{"formula": "MnCo3Ge2", "sg": "P-3m1", "case": "double counting: fixed, bands: r2scan, kelvin: 600, wavelength: 5000", "xc": "r2SCAN+DMFT at 600 K with a fixed double counting", "energy gap of the paramagnetic phase in the DMFT optical-response calculation [eV]": 0.0, "DMFT reflectance at 5000 nm [%]": 82, "DMFT-calculated linear absorption coefficient for 5000 nm light [per μm]": 24.0, "optical spectral weight ratio SW_DMFT/SW_band (0.5 eV cutoff) [%]": 69, "share of incident solar energy absorbed by a flat surface in DMFT [%]": 43.8, "DMFT luminous transmittance of a 10 nm thick metallic film [%]": 25}
{"formula": "NbTi2O6", "sg": "I41/amd", "case": "double counting: following, bands: r2scan, kelvin: 600, wavelength: 633", "xc": "r2SCAN+DMFT at 600 K with no U on the anions", "energy gap of the paramagnetic phase in the DMFT optical-response calculation [eV]": 0.0, "DMFT reflectance at 633 nm [%]": 8, "DMFT-calculated linear absorption coefficient for 633 nm light [per μm]": 5.7, "optical spectral weight ratio SW_DMFT/SW_band (0.5 eV cutoff) [%]": 86, "DMFT solar absorptance of a flat metal surface [%]": 76, "DMFT-calculated visible light transmission (VLT) through a 10 nm layer [%]": 93}
{"formula": "MnNiCu2O4", "sg": "C2/c", "case": "double counting: following, bands: r2scan, kelvin: 600, wavelength: 633", "xc": "r2SCAN+DMFT at 600 K with no U on the anions", "energy gap of the paramagnetic phase in the DMFT optical-response calculation [eV]": 1.9, "DMFT reflectance at 633 nm [%]": 24, "DMFT-calculated linear absorption coefficient for 633 nm light [per μm]": 1.5, "DMFT absorption onset (α = 5 μm⁻¹) in the insulating state [eV]": 2.2, "α_sol (200 nm insulator film, DMFT) [%]": 31}